compound; space group; system; method; result
4H-silicon carbide; -; Si(C)-P(C); r²SCAN; "minimum computed energy of the pair at 4.35 Å relative to the pair at its shortest separation (total charge +1) 0.02 eV; minimum computed energy of the pair at 4.36 Å relative to the pair at its shortest separation (total charge +1) -0.04 eV"
GaAs (gallium(III) arsenide); -; Te(As)-B(Ga); r²SCAN; minimum computed energy of the pair at 4.7 Å relative to the pair at its shortest separation (total charge +1) 0.03 eV
rutile germania; P42/mnm; N(O)-As(Ge); r²SCAN; "minimum computed energy of the pair at 3.35 Å relative to the pair at its shortest separation (total charge 0) 0.59 eV; minimum computed energy of the pair at 3.45 Å relative to the pair at its shortest separation (total charge 0) 0.54 eV; minimum computed energy of the pair at 3.93 Å relative to the pair at its shortest separation (total charge 0) 0.62 eV; minimum computed energy of the pair at 4.33 Å relative to the pair at its shortest separation (total charge 0) 0.50 eV; minimum computed energy of the pair at 4.41 Å relative to the pair at its shortest separation (total charge 0) 0.57 eV"